Calculations on CoHfF₆ [P312] with r2SCAN+U (remark: the magnetic order is undecided) yield a total magnetic moment of 0.00 μB per formula unit.